First-principles data

According to DFT-r2SCAN, ZrZnGa (P6_3/mmc, No. 194) has a density of states at the Fermi level of 0.34 per eV per atom.
At the r²SCAN with HSE06 band edges level, O_i in GeAt4O12 (P-1, No. 2) shows a zero-phonon line energy E_ZPL for capture of an electron by the defect with charge -1 of 1.97 eV, a d_FC (electron capture, initial charge state -1) of 1.38 eV, a mean phonon energy of the q → q − 1 electron-capture transition with q = -1 of 53 meV, a Huang–Rhys factor S (lower bound, electron capture, q = -1) of 26.3 and a classical barrier height E_b for radiationless electron capture at defect charge -1 of 0.06 eV.
According to r²SCAN+U, Mn2ZrSnO6 (R3, No. 146) has a F_vib including zero-point energy at 50 K of 61 meV per atom, a F_vib including zero-point energy at 100 K of 60 meV per atom, a F_vib including zero-point energy at 200 K of 51 meV per atom, a F_vib including zero-point energy at 298 K of 34 meV per atom, a F_vib including zero-point energy at 600 K of -56 meV per atom and a F_vib including zero-point energy at 1000 K of -230 meV per atom.
According to r²SCAN+U, Na5Co3F14 (P2_1/c, No. 14) has a formation energy relative to the convex hull of 4 meV per atom and a density of 3.41 g/cm3.
At the DSH level, Rb2PbSe2O8 (R-3m, No. 166) shows a calculated smallest direct gap of 7.506 eV.
According to GW (G0W0@r²SCAN), CsSnH (Ama2, No. 40) has a calculated energy gap of 1.5 eV.
According to r²SCAN+rVV10, BaZnBiF (P4/nmm, No. 129) has an interband imaginary permittivity ε″ at 3 eV of 10 and an interband imaginary permittivity ε″ at 5 eV of 7.1.
According to r²SCAN+rVV10, Y7C2Bi3 (Cmmm, No. 65) has an E_form of -0.8 eV per atom.
At the DFT-r2SCAN level, ZrAgSn2 (P4/nmm, No. 129) shows a Drude plasma energy ħΩ_p of 4.07 eV, a root mean square (RMS) electron velocity on the Fermi surface of 5.39 ×10⁵ m/s, a ρλ of 17.1 ×10⁻¹⁶ Ω m², a minimum plasma frequency of 3.39 eV, a Drude plasma energy (maximum over directions) of 4.37 eV and an electrical resistivity times electron mean free path (ρ·λ) for transport along the best axis of 15.3 ×10⁻¹⁶ Ω m².
According to r²SCAN+U, Zn2Co3O8 (P-1, No. 2) has an elastic stiffness C24 of -20.4 GPa, an elastic stiffness C25 of -7.5 GPa, an elastic stiffness C26 of -4.1 GPa, an elastic stiffness C34 of 57.9 GPa, an elastic stiffness C35 of 0.4 GPa and an elastic stiffness C36 of 2.2 GPa.
According to r²SCAN+U, Sr2BiFeO6 (P2_1/c, No. 14) has an RMS atomic displacement (Sr, a axis, 298 K) of 0.085 Å, an rms displacement u_rms of Sr along [010] at T = 298 K of 0.089 Å, a Sr c-axis RMS displacement at 298 K of 0.085 Å, an RMS atomic displacement (Bi, a axis, 298 K) of 0.055 Å, an rms displacement u_rms of Bi along [010] at T = 298 K of 0.056 Å and a Bi c-axis RMS displacement at 298 K of 0.056 Å.
At the DFT-r2SCAN level, Sc2AgC (R-3m) shows a site-projected magnetic moment of Sc of 0.14 μB and a site-projected magnetic moment of Ag of 0.09 μB.
At the r²SCAN+rVV10 level, MgO(100) on a BeTe(100) substrate, lattice match 2 shows an ideal work of separation (W_sep) of 1.16 J/m², a minimum interfacial distance of 1.56 Å and an interfacial dipole energy of -3.18 eV.
At the DFT-r2SCAN level, CsBiMo2O8 (P-3) shows an ab-plane effective electron mass of 2.4 m_e and an electron effective mass along [001] of 6.3 m_e.
According to r²SCAN+U, Mg2CrF6 (P42/mnm) has a principal EFG component V_zz at the Mg site of -1.05 ×10²¹ V/m², a magnesium electric field gradient (EFG) asymmetry parameter of 0.93, a Mg quadrupolar coupling constant C_Q (absolute value) of 5.04 MHz, a highest-frequency Mg NQR line of 1.35 MHz, a principal EFG component V_zz at the Cr site of 11.6 ×10²¹ V/m² and a chromium electric field gradient (EFG) asymmetry parameter of 0.16.
At the DFT-r2SCAN level, the (010) surface plane of double perovskite lanthanum zinc titanate (O-terminated, with O and La beneath, from the bulk band edges) shows a surface IP of 6.1 eV.
At the DFT-r2SCAN level, TaCo5Ga4 (P4/mmm, No. 123) (remark: metallic, and in good metals electrons carry most of the heat) shows a bulk-to-shear modulus ratio of 1.89, a longitudinal sound velocity of 5.41 km s⁻¹, a transverse wave speed c_T of 3.01 km s⁻¹, a Debye velocity of 3.36 km s⁻¹, a Debye temp. of 433 K and a minimum lattice thermal conductivity of 1.2 W/(m K).
At the HSE06 with spin–orbit coupling level, the In0.5625Ga0.4375As0.25P0.75/InP heterojunction, coherently strained to (001)-oriented InP shows a conduction band lineup (InP measured from In0.5625Ga0.4375As0.25P0.75) of -0.0274 eV, a valence band lineup (In0.5625Ga0.4375As0.25P0.75 measured from InP) of 0.234 eV, a calculated band gap E_g of In0.5625Ga0.4375As0.25P0.75 of 1.18 eV and a calculated band gap E_g of InP of 1.38 eV.
According to vdW-DF-C09, CoCu5 (P4/mmm, No. 123) has a density of states within about 0.2 eV of the Fermi energy of 0.619 states/eV per atom, an electron spin polarization in an energy window around E_F of -51.34 % and a maximum site-projected spin moment of 1.595 μB.
According to DFT-r2SCAN, a-Sb35As20Ge10Se35 (remark: a learned potential made the glass) has a static dielectric constant ε_0 of 21.6.
According to r²SCAN+U+rVV10, MnBC5O5Cl2 (Fdd2, No. 43) has an electron effective mass along [001] of 2.1 m_e, an electron effective mass along a of 2.5 m_e and a conduction-band effective mass along b of 5.9 m_e.
At the r²SCAN+rVV10 level, Pm-3m VRh3(110) on I-4 BAsO4(100) (remark: this method failed a lab check: work of separation) shows an ideal work of separation (W_sep) of 2.27 J/m².
At the DFT-r2SCAN level, platinum pyrophosphate (P2_1/c, No. 14) (remark: without LO-TO splitting) shows a top zone-centre optical mode of 1203 1/cm.
According to DFT-r2SCAN, strontium hydroxide bromide (C2/m, No. 12) has an average second-order on-site IFC of Sr atoms of 106 N/m, an average second-order on-site IFC of O atoms of 344 N/m, an average second-order on-site IFC of H atoms of 280 N/m and an average second-order on-site IFC of Br atoms of 39 N/m.